Computed values

Within DFT (r2SCAN), rhombohedral BaMg2Ag2Ga2 (R-3m) is found to have a unit cell volume (hexagonal axes, Z = 3) of 489.1 Å³. Within DFT-PBEsol, tetragonal Ba3PbCa4Te8 (I4/mmm) is found to have a unit cell volume of 1151 Å³, a number of formula units Z of 2 and a volume per atom of 35.96 Å³.